{"compound": "CuNi2Y3", "space_group": "P4/mmm", "method": "r2SCAN meta-GGA", "volume of the unit cell [Å³]": 118.0, "number of formula units Z": 1}
{"compound": "NaAlNBr", "space_group": "R3m", "method": "DFT (PBEsol)", "conventional cell volume (hexagonal axes) [Å³]": 281.3, "number of formula units Z": 3}
{"compound": "Sr2VO4F", "space_group": "P21/c", "method": "r2SCAN meta-GGA", "unit cell volume (32 atoms) [Å³]": 505.9}
{"compound": "MoWO6", "space_group": "Cmmm", "method": "r2SCAN meta-GGA", "volume of the unit cell [Å³]": 719.8, "number of formula units Z": 6}
{"compound": "Cr3Al2O12", "space_group": "Pbcn", "method": "r2SCAN meta-GGA", "unit cell volume [Å³]": 919.4, "number of formula units Z": 4, "volume per atom [Å³]": 13.52}
{"compound": "FeY6Sb2", "space_group": "P-62m", "method": "DFT-LDA", "conventional cell volume (9 atoms) [Å³]": 224.3}
{"compound": "Ga2In2PAs3", "space_group": "R3m", "method": "PET-MAD-S 1.6 (machine-learned potential)", "cell volume V (hexagonal axes) [Å³]": 599.0, "number of formula units Z": 3, "volume per atom [Å³]": 24.96}
{"compound": "Al4SbPBi2", "space_group": "I-4", "method": "HSE06 hybrid DFT", "conventional cell volume [Å³]": 447.3, "number of formula units Z": 2, "volume per atom [Å³]": 27.96}
{"compound": "Au5MoP4", "space_group": "P-1", "method": "r²SCAN+rVV10", "cell volume [Å³]": 347.6, "number of formula units Z": 2}
{"compound": "wurtzite GaP", "space_group": "P63mc", "method": "DFT (PBEsol)", "conventional cell volume (Z = 2) [Å³]": 80.39, "volume per atom [Å³]": 20.10}
{"compound": "PdCoMn", "space_group": "P3m1", "method": "DFT (PBE)", "cell volume (Z = 1) [Å³]": 40.70, "volume per atom [Å³]": 13.57}
{"compound": "MoF5", "space_group": "C2/m", "method": "DFT-LDA", "unit cell volume (Z = 8) [Å³]": 612.0, "volume per atom [Å³]": 12.75}